DFT results

formula, symmetry, case, functional, energy of adsorption of OH from the Heyd–Scuseria–Ernzerhof (HSE06) functional [eV]
ZnTiMoO6, Pbcn, "(010) surface, slab: large", the study of adsorption in HSE06 (starting from r2SCAN's structures), 2.50